Simulation summary

| crystal | symmetry | case | theory | electronic specific heat coefficient [mJ/(mol K²)] |
|---|---|---|---|---|
| tetragonal CrMn$_{2}$Si | P4/mmm | - | PBEsol+DMFT | 9.328 |
| tetragonal Zr$_{4}$MoN$_{4}$ | I4/m | +0.75% biaxial strain in the (001) plane | PBEsol+DMFT | 6.768 |
| monoclinic V$_{2}$W$_{5}$ | C2/m | - | PBEsol+DMFT | 7.518 |
| trigonal ScPd$_{2}$AgGa$_{2}$ | P$\bar{3}$m1 | - | PBEsol+DMFT | 6.018 |